First-principles data

When O vacancy in Bi3SbO7 (space group P-1) (site 2i at 0.47 0.38 0.18) is calculated with DD-RSH-CAM (remark: further charges may be stable), the charge-state transition level (2+/0) referenced to the VBM is 2.54 eV and the charge-state transition level (2+/0) under the CBM is 1.64 eV.

We ran r²SCAN+SOC on n-type carriers in Ba2Cu2O3 (space group C2/m) and found that its maximum PF/τ at 300 K is 11 ×10¹⁰ W/(m K² s), its maximum PF/τ at 600 K is 30 ×10¹⁰ W/(m K² s) and its maximum PF/τ at 900 K is 44 ×10¹⁰ W/(m K² s).

We ran HSE06 hybrid DFT on AlGa2B2P5 (space group R3m) (at 1.5 GPa) and found that its theoretical band gap is 1.42 eV.

When C on O's site next to N on O's site in alpha-quartz SiO2 (space group P3221) is calculated with r2SCAN meta-GGA, the metastable charge-state transition level (2+/1+) referenced to the VBM is -0.41 eV.

We ran r2SCAN meta-GGA on Cu5Al2Si (space group Pbam) and found that its 450 nm reflectance is 65 %, its 550 nm reflectance is 66 %, its 633 nm reflectance is 67 % and its 650 nm reflectance is 68 %.

We ran r2SCAN meta-GGA on SrRhPdSb2 (space group P4/nmm) and found that its plasma energy ħω_p is 3.94 eV, its root-mean-square Fermi velocity is 5.16 ×10⁵ m/s, its ρλ is 17.7 ×10⁻¹⁶ Ω m², its minimum unscreened plasma frequency is 1.24 eV, its max. plasma freq. is 4.74 eV and its ρλ along the most favorable axis is 12.2 ×10⁻¹⁶ Ω m².

We ran DFT (PBEsol) on IrPt2 (space group P-3m1) and found that its density of states within about 0.2 eV of the Fermi energy is 1.528 states/eV per atom, its ⟨vF⟩ is 4.007 10⁵ m/s, its intraband plasma frequency ωp (isotropic average) is 7.880 eV, its basal-plane Drude plasma energy ħω_p is 8.023 eV, its c-axis Drude plasma frequency is 7.586 eV and its ρ0λ averaged over transport directions is 4.319 10⁻¹⁶ Ω m².

We ran r2SCAN meta-GGA on Ba2Hf7O16 (space group R-3) and found that its E_above_hull is 46 meV atom⁻¹, its atomization energy per atom is 7.46 eV per atom, its mass density is 9.14 g/cm^3 and its ΔEf with SOC is -3.692 eV per atom.

We ran rVV10 on Ni2GeO6 (space group C2/m) (fixed Pd2GeO6 cell) and found that its lowest ω_opt(Γ) (< 0 if imaginary) is 128.7 cm^-1.

We ran HSE06 hybrid DFT on the oxygen vacancy in fluorite ceria and found that its spin magnetic moment in the +2 charge state is 0 μB.

We ran r²SCAN+rVV10 on Ag4MnTe4 (space group I-42m) and found that its N(EF) with SOC is 0.51 per eV per atom.

We ran r2SCAN meta-GGA on Ga4Al2N3AsP2 (space group R3) (+0.8% (0001) biaxial strain) and found that its density of states within about 0.4 eV of the Fermi energy is 0.066 states/eV per atom, its energy difference ΔE with respect to the unstrained lattice is 1.471 meV atom⁻¹ and its ⟨σ∥⟩ (tension positive) is 1.913 GPa.

When AuTeCl (space group P21/c) is calculated with r²SCAN+rVV10, the electron affinity of the monolayer is 4.99 eV, the single-layer thickness (outermost atoms, center to center) is 3.83 Å, the bulk interlayer spacing is 6.05 Å and the distance of closest approach between atoms of different layers is 3.32 Å.

We ran r²SCAN+rVV10 on CdGaSbS (space group R3m) (at T = 600 K) and found that its phonon frequency at 50% of cumulative κ_lat (grain size 100 nm) is 50 cm^-1 and its phonon frequency at 90% of cumulative κ_lat (grain size 100 nm) is 98 cm^-1.

We ran HSE06 hybrid DFT on RbBa2Nb3O10 (space group P4/mmm) and found that its theoretical lowest direct bandgap is 3.22 eV and its theoretical fundamental gap including spin–orbit effects is 2.80 eV.

When monolayer SnSb2Te4 stacked on monolayer Sb2Te3 is calculated with r²SCAN+rVV10 with HSE06 band edges, the conduction band offset Ec(SnSb2Te4) − Ec(Sb2Te3) is 0.0221 eV.

When Sc2S (space group P-3m1) is calculated with r2SCAN meta-GGA, the net magnetization is 0.00 μB/atom.

When Sr2Ag2Sn3 (space group Cmcm) is calculated with r2SCAN meta-GGA, the mean imaginary dielectric constant ε₂ due to interband transitions at wavelengths of 800 to 2500 nm is 14.

We ran MS-PBEl on TiNbRu4Rh2Al4 (space group C2/m) and found that its density of states within about 0.4 eV of the Fermi energy is 0.276 states/eV per atom and its energy relative to the composition-weighted average of TiRu2RhAl2 and NbRu2RhAl2 in their Cmmm forms is -10.22 meV atom⁻¹.

We ran r2SCAN meta-GGA on Sc4NiRu2 (space group R-3m) and found that its unscreened free-carrier plasma energy ħω_p is 2.68 eV, its lowest principal unscreened plasma frequency is 2.47 eV, its position of the lowest plasmon resonance is 10.91 eV, its negative of the ratio of the real to the imaginary part of the permittivity at 633 nm is 0.12, its opaque-surface solar absorptance α_sol is 42 % and its light transmittance τv of a 10 nm layer is 29 %.

We ran r²SCAN+rVV10 on Cs2YPaSe4 (space group P2/m) and found that its heat of formation is -1.79 eV per atom.

When YAsS (space group Pnma) is calculated with r²SCAN+SOC (remark: The undoped crystal's own electrons and holes change the coefficient by 10 μV/K or more up to 10¹⁹ per cm³ at 300 K, up to 10¹⁹ at 600 K and up to 10²⁰ at 900 K, and the second set's often at heavier doping and lower temperature too. Those values, of which some even have their sign reversed, hang on the gap, and on giving electrons and holes the same relaxation time. r2SCAN usually makes a gap too narrow), the Sa (undoped, 300 K) is 182 uV/K, the Sa (undoped, 600 K) is 106 uV/K, the Sa (undoped, 900 K) is 115 uV/K, the undoped b-axis Seebeck coefficient at 300 K is -112 uV/K, the undoped b-axis Seebeck coefficient at 600 K is -79 uV/K and the undoped b-axis Seebeck coefficient at 900 K is -73 uV/K.

When SiTe2 (space group Ibam) is calculated with r²SCAN+D3(BJ), the volume is 34.7 Å3/atom.

When TbZrVO6 (space group P-1) (spin-paired calculation) is calculated with r2SCAN meta-GGA (remark: 4f levels left out), the theoretical band gap is 2.83 eV.

We ran r²SCAN+rVV10 with HSE06 band edges on monolayer WSe2 on NiTe2 (remark: this method failed a lab check: a barrier's change between two contacts, against spectra) and found that its Ec − EF at the interface is 1.064 eV and its EF − Ev at the interface is 0.685 eV.

When Ti3Nb3Sn2 (space group R32) is calculated with r2SCAN meta-GGA, the electronic DOS at the Fermi energy is 1.26 per eV per atom.

When BaSrLaTaO6 (space group Cm) is calculated with rMS-RPBEl (remark: doubtful: it includes the strain energy of another functional's geometry), the heat of formation is -2.95 eV per atom.

We ran r2SCAN meta-GGA on Ta4SnC2P (space group P-6m2) and found that its 11 component of the elastic stiffness tensor in Voigt notation is 331 GPa, its 12 component of the elastic stiffness tensor in Voigt notation is 119 GPa, its 13 component of the elastic stiffness tensor in Voigt notation is 169 GPa, its 33 component of the elastic stiffness tensor in Voigt notation is 337 GPa and its 44 component of the elastic stiffness tensor in Voigt notation is 125 GPa.

We ran Boltzmann equation in PET-MAD, on a structure that the potential relaxed and DFT didn't on lithium calcium silicate (space group I-42m) (temperature: 300) and found that its direction-averaged lattice thermal conductivity at 300 K from the phonon BTE with a machine-learning interatomic potential is 7.45 W/m-K, its lattice contribution to the thermal conductivity at 300 K, maximum over all directions (Boltzmann transport, machine-learnt potential) is 8.49 W/m-K, its lowest principal lattice thermal conductivity (LTC) at 300 K from a phonon BTE calculation with a machine learning potential (MLP) is 5.37 W/m-K, its κL anisotropy (max/min) at 300 K from the phonon BTE with an ML potential is 1.58, its MLIP-BTE average κ_lat at 300 K with no isotope scattering is 7.59 W/m-K and its MLIP-BTE average phonon linewidth normalized by frequency at 300 K is 1.89 %.

When the neutral molybdenum vacancy in V5Mo4Mn (space group P4/mmm) (Mo-rich environment, lattice site 2h, frac. coords 0.5 0.5 0.1) is calculated with r2SCAN meta-GGA (remark: ends as V on Mo's site beside a vacancy of V), the energy of formation with atoms fixed at their unrelaxed positions is 3.81 eV and the ΔM_net is 0.0 μB.

When LaInS2 (space group R3m) is calculated with r²SCAN+rVV10, the splitting of the top two valence bands is 1.45 eV.

When La2GaAl7 (space group P4mm) is calculated with r2SCAN meta-GGA, the interband ε2 at 0.5 eV is 45, the interband ε2 at 0.75 eV is 48, the interband ε2 at 1 eV is 48, the interband ε2 at 1.25 eV is 38, the interband ε2 at 1.5 eV is 30 and the interband ε2 at 2 eV is 24.